VASP (PBEsol) predicts that MoS2 containing 10^19 Hf atoms/cm³, grown at 900 °C and anion richness 0.6 (0 = anion-poor, 1 = anion-rich) has a log10 of the solubility limit in cm⁻³ of 17.08 and a dopant supersaturation of 0.527 eV.